{"formula": "inverse perovskite Ba3GeO (100) surface", "sg": "#62", "case": "15.1 Å thick", "xc": "SOGGA", "remark": "doubtful: it includes the strain energy of another functional's geometry", "surface energy [J/m2]": 0.47}
{"formula": "Co4PdNi (11-20) surface", "sg": "#187", "case": "7.6 Å thick", "xc": "PET-OMat-S (machine-learned potential)", "surface energy [J/m2]": 2.14}